Calculated properties

r2SCAN meta-GGA run on monoclinic La4PdPt2 in C2/m, No. 12 finished: elastic constant (C46) = -0.5 GPa
r2SCAN+U run on triclinic MgMnB2O5 in P-1, No. 2 finished: elastic constant (C24) = 5.5 GPa, elastic constant (C25) = 10.0 GPa, elastic constant (C26) = -43.8 GPa, elastic constant (C34) = 21.6 GPa, elastic constant (C35) = 23.7 GPa, elastic constant (C36) = 3.5 GPa